| Formula | Symmetry | System | Method | Remark | Result | measured |
|---|---|---|---|---|---|---|
| PbSc2Se4(100) surface | Pnma | - | DFT-r2SCAN | - | surface ionization potential (IP) 5.29 eV | - |
| antiperovskite Ca3BiN(210) surface | - | terminated by a half layer of CaBi over Ca2N, from the bulk band edges | DFT-HSE06 | - | surface ionization potential (IP) 3.26 eV | - |
| Nb2Ir2InSb(101) surface | I-42d | terminated by Ir over NbSb, from the bulk band edges | DFT-HSE06 | - | surface ionization potential (IP) 4.55 eV | - |
| LuCuO2(01-15) surface | R-3m | terminated by a half layer of Cu over LuO2, from the bulk band edges | DFT-HSE06 | - | surface ionization potential (IP) 5.20 eV | - |
| Cu2Ga2Te3Se(110) surface | C2 | terminated by Se over Ga, from the bulk band edges | r²SCAN+rVV10 | - | surface ionization potential (IP) 5.02 eV | - |
| Pb2Sn2SeTe3(010) surface | C2/m | slab thickness = 8.9 Å | r²SCAN+rVV10 | - | surface ionization potential (IP) 4.59 eV | - |
| tellurium(010) surface | P2_12_12_1 | slab thickness = 4.2 Å | HISS+SOC | - | surface ionization potential (IP) 5.31 eV | Te (P3121): surface ionisation energy 4.9 eV (photoemission threshold) |
| BaMg2F6(112) surface | P4/mmm | terminated by Mg over 2 F, from the bulk band edges | DFT-r2SCAN | - | surface ionization potential (IP) 8.52 eV | - |
| CeH2P2O6 | P-3m1 | two-dimensional crystal, number of layers: 1 | DFT-PBEsol | - | surface ionization potential (IP) 6.66 eV | - |
| Cu2CdSiTe2Se2(111) surface | Fmm2 | terminated by a half layer of Cd over Se, from the bulk band edges | r²SCAN+rVV10 | - | surface ionization potential (IP) 5.10 eV | - |
| Sb6S4Se2Te3 | - | two-dimensional crystal | DFT-r2SCAN | doubtful | ionization potential (IP) 5.08 eV | - |
| barium hexafluorostannate(11-20) surface | R-3 | terminated by F over F, F and BaSn, from the bulk band edges | DFT-HSE06 | - | surface ionization potential (IP) 11.13 eV | - |
| BaMn3(PO4)3(010) surface | Imma | terminated by a half layer of O over a half layer of BaPO2, a half layer of O and MnO2, from the bulk band edges | DFT-r2SCAN | - | surface ionization potential (IP) 5.47 eV | - |
| CuHgSCl(010) surface | Pmma | terminated by CuCl over HgS, from the bulk band edges | r²SCAN+rVV10 | - | surface ionization potential (IP) 5.74 eV | - |
| antiperovskite Sr3GeO(100) surface | Pnma | terminated by 2 Sr over Ge, from the bulk band edges | r²SCAN+rVV10 | - | surface ionization potential (IP) 1.86 eV | - |
| In3Ga2P4Sb(11-20) surface | R3m | slab thickness = 8.2 Å | N12-SX | - | surface ionization potential (IP) 5.25 eV | - |